Simulation summary

According to HSE06 hybrid DFT, triclinic Ag3Mo3O9(AsO4) (#2) has a mean atomic volume of 14 Å³/atom.

According to r2SCAN meta-GGA, tetragonal Nb5Zn (#123) has a mean atomic volume of 17 Å³/atom.